crystal  space group  system  functional  remark  result
Ti5C4N  R-3m  -  r2SCAN, harmonic  -  r2SCAN phonon entropy Sph(298 K) 129 J/(mol K); highest zone-centre mode frequency from r²SCAN, neglecting LO–TO splitting 734 cm-1; r²SCAN minimum phonon frequency (negative if imaginary, otherwise set to 0) 0 cm-1; min ω_opt(Γ) (r2SCAN, < 0 if imaginary) 137 cm-1; phonon DOS centroid (r2SCAN) 440 cm-1; r2SCAN zero-point vibrational energy 81.8 meV atom⁻¹
Cu2SiSe4  I-42m  +1.6% biaxial strain parallel to (110)  PBEsol+DMFT  -  coefficient of the T-linear term in the electronic heat capacity 13.678 mJ/(mol K²)
WNiP  P-62m  uniaxial [0001] strain of -1.2%  PBEsol+DMFT  -  coefficient of the T-linear term in the electronic heat capacity 6.120 mJ/(mol K²)
Ba2SrCu3O6  P4/mmm  -  r2SCAN  -  energy above hull (E_hull) 33 meV atom⁻¹; E_coh per atom 4.74 eV per atom; N(EF) 0.43 per eV per atom; unrenormalized Sommerfeld coefficient γ0 12.2 mJ/(mol K²); density ρ 5.85 g cm⁻³
Ti6InSn  Amm2  -  r2SCAN  -  energy above hull (E_hull) 7 meV atom⁻¹; E_coh per atom 4.48 eV per atom; N(EF) 0.88 per eV per atom; unrenormalized Sommerfeld coefficient γ0 16.64 mJ/(mol K²); density ρ 5.97 g cm⁻³; ΔEf with SOC -0.265 eV per atom
glassy silver-antimony-selenium (5 at.% Ag, 32 at.% Sb and 63 at.% Se)  -  -  r2SCAN+rVV10  a learned potential made the glass  phonon contribution to the entropy at 300 K 5.46 k_B per atom; ZPE 21.5 meV atom⁻¹
LaV3O9  C2221  -  r2SCAN  -  Cv (T = 50 K) 58 J/(mol K); Cv (T = 100 K) 121 J/(mol K); Cv (T = 200 K) 196 J/(mol K); Cv (T = 298 K) 237 J/(mol K); Cv (T = 600 K) 292 J/(mol K); Cv (T = 1000 K) 312 J/(mol K)
Sr2Pt4GaSn3  P-4m2  -  r2SCAN  -  energy above hull (E_hull) 26 meV atom⁻¹; E_coh per atom 4.75 eV per atom; N(EF) 0.50 per eV per atom; unrenormalized Sommerfeld coefficient γ0 11.8 mJ/(mol K²); density ρ 10.24 g cm⁻³; ΔEf with SOC -0.825 eV per atom
La2Ag4InAl3  P-4m2  -  r2SCAN  -  energy above hull (E_hull) 51 meV atom⁻¹; E_coh per atom 3.63 eV per atom; N(EF) 0.62 per eV per atom; unrenormalized Sommerfeld coefficient γ0 14.7 mJ/(mol K²); density ρ 6.79 g cm⁻³
BaRhGe3  I4mm  -  r2SCAN  -  energy above hull (E_hull) 11 meV atom⁻¹; E_coh per atom 4.41 eV per atom; N(EF) 0.35 per eV per atom; unrenormalized Sommerfeld coefficient γ0 4.15 mJ/(mol K²); density ρ 7.17 g cm⁻³
LiRh4In3  I4/mmm  -  r2SCAN  -  energy above hull (E_hull) 1 meV atom⁻¹; E_coh per atom 4.30 eV per atom; N(EF) 0.33 per eV per atom; unrenormalized Sommerfeld coefficient γ0 6.24 mJ/(mol K²); density ρ 10.15 g cm⁻³
K3Mn4F12  Im-3m  -  r2SCAN+U  -  energy above hull (E_hull) 0.0 meV atom⁻¹; N(EF) 0.15 per eV per atom; unrenormalized Sommerfeld coefficient γ0 6.8 mJ/(mol K²); density ρ 3.38 g cm⁻³
TiPdPt6  P4/mmm  -  r2SCAN  -  energy above hull (E_hull) 1 meV atom⁻¹; E_coh per atom 5.88 eV per atom; N(EF) 0.90 per eV per atom; unrenormalized Sommerfeld coefficient γ0 16.96 mJ/(mol K²); density ρ 18.23 g cm⁻³; ΔEf with SOC -0.502 eV per atom
Ag2TeO3 (silver tellurite)  P2_1/c  -  r2SCAN  -  vibrational entropy at 50 K 43.8 J/(mol K); vibrational entropy at 100 K 92.4 J/(mol K); vibrational entropy at 200 K 162.6 J/(mol K); vibrational entropy at 298 K 211.2 J/(mol K); vibrational entropy at 600 K 307.2 J/(mol K); vibrational entropy at 1000 K 381.6 J/(mol K)
Ca2Si9B36C  Cm  -  r2SCAN  -  vibrational entropy at 50 K 5 J/(mol K); vibrational entropy at 100 K 48 J/(mol K); vibrational entropy at 200 K 211 J/(mol K); vibrational entropy at 298 K 418 J/(mol K); vibrational entropy at 600 K 998 J/(mol K); vibrational entropy at 1000 K 1541 J/(mol K)
K2NaCdF6  P21/c  -  r2SCAN  -  energy above hull (E_hull) 11 meV atom⁻¹; E_coh per atom 3.46 eV per atom; N(EF) 0.72 per eV per atom; unrenormalized Sommerfeld coefficient γ0 16.9 mJ/(mol K²); density ρ 3.47 g cm⁻³
Pd9GaSb2  P4/mmm  -  r2SCAN  -  energy above hull (E_hull) 36 meV atom⁻¹; E_coh per atom 4.15 eV per atom; N(EF) 0.35 per eV per atom; unrenormalized Sommerfeld coefficient γ0 9.8 mJ/(mol K²); density ρ 11.21 g cm⁻³; ΔEf with SOC -0.412 eV per atom
La2FePtN  P4/mmm  -  r2SCAN  -  energy above hull (E_hull) 127 meV atom⁻¹; E_coh per atom 5.59 eV per atom; N(EF) 0.54 per eV per atom; unrenormalized Sommerfeld coefficient γ0 6.35 mJ/(mol K²); density ρ 8.92 g cm⁻³; ΔEf with SOC -0.980 eV per atom
MnRuRh6  P4/mmm  -  r2SCAN  -  energy above hull (E_hull) 13 meV atom⁻¹; E_coh per atom 5.38 eV per atom; N(EF) 0.90 per eV per atom; unrenormalized Sommerfeld coefficient γ0 16.96 mJ/(mol K²); density ρ 11.71 g cm⁻³
Pd2Al with gold occupying 6 out of 16 palladium sites and antimony occupying 2 out of 8 aluminum sites  -  -  r2SCAN  -  excess volume relative to the pure elements -7.24 %; ΔfH -0.546 eV/atom; energy relative to competing phases 0.047 eV/atom
La2Mg4AgAu  Amm2  -  r2SCAN  -  energy above hull (E_hull) 1 meV atom⁻¹; E_coh per atom 3.02 eV per atom; N(EF) 0.59 per eV per atom; unrenormalized Sommerfeld coefficient γ0 11.20 mJ/(mol K²); density ρ 5.65 g cm⁻³; ΔEf with SOC -0.403 eV per atom
NiCoCr4S8  F-43m  -  r2SCAN  -  Cv (T = 50 K) 42 J/(mol K); Cv (T = 100 K) 144 J/(mol K); Cv (T = 200 K) 265 J/(mol K); Cv (T = 298 K) 307 J/(mol K); Cv (T = 600 K) 337 J/(mol K); Cv (T = 1000 K) 344 J/(mol K)
Cu10Sn3 with 4 of 20 Cu atoms replaced by Au  -  -  r2SCAN  -  excess volume relative to the pure elements -7.36 %; ΔfH -0.0155 eV/atom; energy relative to competing phases 0.054 eV/atom
La4Pt6O19  I23  -  r2SCAN  -  energy above hull (E_hull) 0.0 meV atom⁻¹; E_coh per atom 5.36 eV per atom; N(EF) 0.33 per eV per atom; unrenormalized Sommerfeld coefficient γ0 22.3 mJ/(mol K²); density ρ 9.05 g cm⁻³; ΔEf with SOC -1.798 eV per atom